Computed values

* NaFeSiF7 (space group C2/m): r2SCAN meta-GGA unit cell volume 534.0 Å³, number of formula units Z 4
* BaPt2Au3 (space group P6/mmm): r2SCAN+SOC unit cell volume 125.2 Å³, number of formula units Z 1